- CaGa2Sb2O7 (R32): r²SCAN electron effective mass 0.90 m_e
- C16H12N2O5 (P-1): r2SCAN+rVV10 electron effective mass 9.80 m_e
- Br₇Rb₃V (No. 8): r2SCAN+U+rVV10 electron effective mass 2.60 m_e
- O₆RhSr₂Zn (No. 14): r²SCAN electron effective mass 1.90 m_e
- As₂Cs₃Cu₃ (No. 166): PBEsol (remark: doubtful) electron effective mass 0.52 m_e
- Na₁₀Sn₁₂Yb (No. 217): r²SCAN electron effective mass 0.58 m_e
- C₂₀H₁₁ClN₂O₃ (No. 2): r2SCAN+rVV10 electron effective mass 4.90 m_e
- ClLiSeSr (No. 166): r2SCAN+rVV10 electron effective mass 0.58 m_e
- GdGeKSe₄ (No. 4): r2SCAN+rVV10 electron effective mass 1.20 m_e
- CaCuHoSe₃ (No. 63): r²SCAN electron effective mass 0.67 m_e
- HgAu2O4 (I41/a): r²SCAN electron effective mass 0.36 m_e
- α-KrF2 (I4/mmm): r2SCAN+rVV10 electron effective mass 1.20 m_e
- C₇H₂BrCl₂N (No. 14): r2SCAN+rVV10 electron effective mass 7.70 m_e
- HgBeC4N4S4 (I-4): r²SCAN electron effective mass 2.69 m_e
- Rb4Au4Se3S (Imm2): r²SCAN electron effective mass 0.40 m_e
- Mg₅SrTe₆ (No. 12): PBEsol electron effective mass 0.28 m_e
- lanarkite-type O₅Pb₂Se: r²SCAN electron effective mass 0.59 m_e
- Cd₂Mg₄SeTe₅ (No. 1): r²SCAN electron effective mass 0.18 m_e
- U(BH4)4 (Cmcm): r2SCAN+rVV10 electron effective mass 5.40 m_e
- RbHgBrF2 (P21/m): r2SCAN+rVV10 electron effective mass 0.58 m_e
- Ce3CdAlS7 (P63): r²SCAN electron effective mass 41.00 m_e
- Ge₂O₃ (No. 148): rev-vdW-DF2 electron effective mass 1.34 m_e
- 6H-SiC (P63mc), +2.25% shear strain between [1-100] and [11-20]: r²SCAN electron effective mass 0.49 m_e [measured: unstrained SiC (6H, P63mc): electron mass = 0.61 m_e]
- cadmium orthovanadate (Cd₃V₂O₈) (No. 64): r²SCAN electron effective mass 2.90 m_e